Calculated properties

formula & symmetry & system & functional & remark & result \\
\hline
C$_{6}$H$_{9}$GaF$_{3}$NO & No. 14 & - & DFT-LDA & - & harmonic average of the effective mass of holes over crystal directions 3.837 m_e \\
TiAs$_{2}$O$_{6}$F$_{2}$ & No. 164 & - & GGA-PBEsol & doubtful & harmonic average of the effective mass of holes over crystal directions 2.068 m_e \\
Cd$_{2}$Si$_{2}$PAs$_{3}$ & No. 5 & - & r2SCAN+SOC & - & harmonic average of the effective mass of holes over crystal directions 0.189 m_e \\
Li3AsO4 & P-43n & +3% biaxial strain in the (001) plane, other dimensions held & r2SCAN meta-GGA & - & harmonic average of the effective mass of holes over crystal directions 1.909 m_e; median of the optical transition energies 10.66 eV; strain-induced change in total energy 8.704 meV per atom; average of the two in-plane principal stresses (tension taken as positive) 4.666 GPa \\
BiInK$_{2}$Br$_{6}$ & No. 146 & - & GGA-PBEsol & - & harmonic average of the effective mass of holes over crystal directions 0.258 m_e; Voigt–Reuss–Hill shear modulus 4.70 GPa; VRH Young's modulus 12.84 GPa; single-crystal elastic constant C11 23.32 GPa; single-crystal elastic constant C12 14.85 GPa; single-crystal elastic constant C13 13.46 GPa \\
TiZr$_{2}$HfSi$_{4}$O$_{16}$ & No. 115 & - & r2SCAN meta-GGA & - & harmonic average of the effective mass of holes over crystal directions 2.253 m_e; median of the optical transition energies 9.225 eV; mixing energy relative to ZrTiSi$_{2}$O$_{8}$ and HfZrSi$_{2}$O$_{8}$ in the I$\bar{4}$m2 structure 3.186 meV per atom \\
SiSn & No. 82 & - & DFT-LDA & - & harmonic average of the effective mass of holes over crystal directions 0.092 m_e \\
ZnCdMgTe$_{3}$ & No. 160 & - & LMBJ & - & harmonic average of the effective mass of holes over crystal directions 0.411 m_e \\
C10H8N6 & P21 & at 0.5 GPa & DFT-LDA & doubtful & harmonic average of the effective mass of holes over crystal directions 5.733 m_e \\
half-Heusler PtTiGe & No. 216 & - & GGA-PBEsol & - & harmonic average of the effective mass of holes over crystal directions 0.656 m_e \\
Cd$_{3}$Mg$_{2}$STe$_{4}$ & No. 44 & - & GGA-PBEsol & doubtful: it relaxed to a cell whose proportions differ from the given one's by over 8% & harmonic average of the effective mass of holes over crystal directions 0.449 m_e \\
AgCuC$_{4}$N$_{6}$ & No. 38 & - & GGA-PBEsol & doubtful & harmonic average of the effective mass of holes over crystal directions 3.220 m_e \\